DFT results

crystal & symmetry & case & functional & result \\
\hline
tetragonal TiHfCN & P4/mmm & (110) slab, film thickness 8.8 Å & PBEsol & work function φ 3.2 eV \\
orthorhombic VIr$_2$Pd & Amm2 & - & r2SCAN & cell volume per atom 14 Å³/atom \\
Fe3Ti2Si & P-3m1 & - & LDA & shear sound speed (polycrystalline) 4.487 km s⁻¹; Debye characteristic temperature from elastic data 662.4 K \\
trigonal CaCrTeO$_6$ & P$\bar{3}$1c & - & HSE06 & calculated minimum direct energy gap 2.87 eV; calculated SOC-corrected band gap 2.82 eV \\